Computed values

* (C2H8N)2(Br2)Br2 [P-1]: r2SCAN+D4 unit cell volume (26 atoms) 308.9 Å³, volume per atom 11.88 Å³
* zirconium sulfide Zr5S8 [R-3m]: DFT-PBEsol unit cell volume (hexagonal axes) 789.5 Å³, number of atoms in the cell 39
* SrCaMgTeO6 [Cm]: DFT-PBEsol unit cell volume 241.6 Å³, number of formula units Z 2
* HoAgS2 [I41/amd]: DFT-PBEsol unit cell volume (Z = 4) 327.5 Å³, volume per atom 20.47 Å³
* TaBS [R3m]: r2SCAN+D4 unit cell volume (hexagonal axes) 129.8 Å³, number of atoms in the cell 9
* Ga8N5P3 [P3m1]: PBE+D3(BJ) unit cell volume (Z = 1) 263.2 Å³, volume per atom 16.45 Å³
* tantalum(V) chloride [C2/m]: vdW-DF2 unit cell volume 2041 Å³, number of atoms in the cell 72
* K5AuCl4 [C2/m]: hybrid DFT (HSE06) unit cell volume (Z = 2) 669.5 Å³
* intermetallic TiCu4ZnAl2 [P4/mmm]: DFT (LDA) unit cell volume (Z = 1) 100.8 Å³
* BaSr3SnGe3 [Pmm2]: PET-MAD-S 1.6 (machine-learned potential) unit cell volume 252.0 Å³, number of formula units Z 1, volume per atom 31.50 Å³
* MgMnSe2 [I41/amd]: SevenNet-0 (machine-learned potential) unit cell volume (Z = 8) 663.8 Å³, volume per atom 20.74 Å³
* SiGe [P6_3/mmc]: SevenNet-0 (machine-learned potential) unit cell volume 175.0 Å³, number of formula units Z 4
* tetradymite-type Bi2Te2Se [R-3m]: optB86b-vdW unit cell volume (hexagonal axes, Z = 3) 489.4 Å³, volume per atom 32.63 Å³
* scandium copper indium oxide ScCu2InO4 [P-3m1]: r2SCAN+D3(BJ)-ATM unit cell volume (8 atoms) 104.7 Å³
* niobium ruthenium boride Nb2Ru6B [Fm-3m]: r2SCAN+rVV10 unit cell volume 489.6 Å³, number of atoms in the cell 36
* intermetallic Ir5Rh4 [Immm]: DFT (r2SCAN) unit cell volume 251.7 Å³, number of atoms in the cell 18
* intermetallic Ti2Nb4NiRu5 [I4/mmm]: DFT-PBEsol unit cell volume (Z = 2) 354.9 Å³
* cesium indium sulfide CsInS2 [I4/mcm]: optB88-vdW unit cell volume 489.4 Å³, number of atoms in the cell 16
* TlInO2Cl2 [Pmm2]: r2SCAN+rVV10 unit cell volume (Z = 1) 120.7 Å³
* intermetallic IrSn4 [P3_121]: DFT (r2SCAN) unit cell volume (Z = 3) 349.9 Å³
* Li2InAlSeS3 [P1]: DFT (r2SCAN) unit cell volume 176.7 Å³, number of formula units Z 1, volume per atom 22.09 Å³
* intermetallic Pt2AuZn [R-3m]: DFT (r2SCAN) unit cell volume (hexagonal axes, 12 atoms) 184.9 Å³, volume per atom 15.41 Å³
* Cd3Pt4Cu [I4/mmm]: hybrid DFT (HSE06) unit cell volume (16 atoms) 259.2 Å³
* intermetallic Mg4AgGa5 [P4/mmm]: PET-MAD-S 1.6 (machine-learned potential) unit cell volume (Z = 1) 181.2 Å³